Calculated properties

r²SCAN+rVV10 predicts that tetragonal Sc₂Ni₂In (201) (#127) (no spin) has an E_surf of 1.6 J/m^2.
r²SCAN gives the (212) surface of CoNi2Pt (P4/mmm) an E_surf of 2.2 J/m^2.